Simulation summary

When Mg₂Ni₃Si in R3̄m is calculated with r²SCAN, the unit cell volume (hexagonal axes) is 232.7 Å³ and the number of formula units Z is 3.